First-principles data

Calculations on tetragonal ScPdAg (I4mm) with DFT-PBEsol yield a resistivity times mean free path, ρλ (mean over directions) of 11.72 10⁻¹⁶ Ω m², a resistivity times mean free path, ρλ (in the basal plane) of 12.38 10⁻¹⁶ Ω m², a resistivity times mean free path, ρλ (along c) of 10.59 10⁻¹⁶ Ω m² and a Poisson's ratio (Hill average) of 0.360.
Calculations on monoclinic Lu5Ir2 (C2/c) with DFT-r2SCAN yield a reflectance (450 nm) of 44 %, a reflectance (550 nm) of 45 %, a reflectance (633 nm) of 48 % and a reflectance (650 nm) of 49 %.
Calculations on cubic V3Al2O (P4132) with DFT-PBEsol yield a density of 5.20 g/cm³, an energy above competing phases of 153 meV/atom and a states at Fermi level of 0.77 per eV per atom.
With DFT-r2SCAN, we obtain for a (11-1)-oriented surface of monoclinic Ti8W2Ir (C2/m) a surface energy of 2.2 J/m².